{"formula": "LaO₆SbSn", "sg": "#149", "case": "temperature: 300, mass of: Sn, mass: 47.9", "xc": "Boltzmann equation in r²SCAN, with Sn's mass set to 47.9", "mean lattice thermal conductivity at 300 K by the Boltzmann equation in r2SCAN, with one element's mass changed [W/(m K)]": 8.20, "lattice thermal conductivity in its best direction at 300 K by the Boltzmann equation in r2SCAN, with one element's mass changed [W/(m K)]": 9.06, "lattice thermal conductivity in its worst direction at 300 K by the Boltzmann equation in r2SCAN, with one element's mass changed [W/(m K)]": 6.46, "ratio of the best direction's lattice thermal conductivity to the worst's at 300 K by the Boltzmann equation in r2SCAN, with one element's mass changed": 1.40, "mean lattice thermal conductivity with one isotope of each element at 300 K by the Boltzmann equation in r2SCAN, with one element's mass changed [W/(m K)]": 8.23, "mean width of the phonons, as a share of their frequency, at 300 K by the Boltzmann equation in r2SCAN, with one element's mass changed [%]": 1.06}